Calculated properties

tetragonal Fe5CoPtMn (space group No. 123) by SevenNet-0 (machine-learned potential) => cell volume 98.08 Å³, number of atoms in the cell 8
orthorhombic NbWSiP (space group No. 44) by PBEsol => cell volume 121.4 Å³, number of atoms in the cell 8
A15 V3Sb (space group Pm-3n) by r2SCAN => cell volume 118.0 Å³, number of atoms in the cell 8
CdHgSe2 (space group P-4m2) by PW91 => cell volume 121.2 Å³, number of formula units Z 1
LaRuCoB2 (space group I-4m2) by MACE-MPA-0 (machine-learned potential) => cell volume 145.1 Å³, number of formula units Z 2
hexagonal TiNbC2 (space group No. 187) by PET-OMat-S (machine-learned potential) => cell volume (Z = 1) 45.26 Å³
trigonal BeCd2Te3 (space group No. 156) by PBEsol => cell volume 180.4 Å³, number of atoms in the cell 6
rhombohedral hafnium germanate (space group No. 166) by PBEsol => cell volume (hexagonal axes) 178.8 Å³, number of formula units Z 3
rhombohedral Sr3Lu4O9 (space group No. 146) by PBEsol+D3(BJ) => cell volume (hexagonal axes, Z = 3) 714.9 Å³
tetragonal iron disilicide (space group No. 123) by MACE-MPA-0 (machine-learned potential) => cell volume (3 atoms) 37.94 Å³
macedonite (lead titanate) by PBEsol => cell volume 62.93 Å³, number of formula units Z 1
Pb3Sn2S3Se2 (space group R3m) by r2SCAN => cell volume (hexagonal axes, Z = 3) 806.9 Å³
Sr3ZrAl2O9 (space group P-3m1) by HSE06 => cell volume (Z = 1) 178.9 Å³
hexagonal Th7Rh3 (space group No. 186) by PBE => cell volume 551.2 Å³, number of formula units Z 2
CaCuO2 (space group P4/mmm) by PBE => cell volume (Z = 1) 48.52 Å³
orthorhombic cesium triiodide (space group No. 62) by PET-OMat-S (machine-learned potential) => cell volume (Z = 4) 861.1 Å³, volume per atom 53.82 Å³
orthorhombic TcPt3O6 (space group No. 65) by SOGGA => cell volume (Z = 2) 221.6 Å³
orthorhombic W3MoSi8 (space group No. 65) by PBEsol => cell volume 320.6 Å³, number of formula units Z 2
trigonal Pb2CdI6 (space group No. 162) by r2SCAN+rVV10 => cell volume (9 atoms) 367.2 Å³
monoclinic Bi3Te2S2 (space group No. 12) by r2SCAN+rVV10 => cell volume 449.7 Å³, number of formula units Z 2
MgCd4S5 (space group I-4) by r2SCAN+U => cell volume 495.8 Å³, number of atoms in the cell 20, volume per atom 24.79 Å³
Cd6Se5Te (space group R3) by LDA => cell volume (hexagonal axes, 36 atoms) 1016 Å³
monoclinic Zn3Al2Se6 (space group No. 5) by r2SCAN+rVV10 => cell volume 513.0 Å³, number of atoms in the cell 22
Ag2BiAsO6 (space group C2) by sX-LDA => cell volume (Z = 2) 259.9 Å³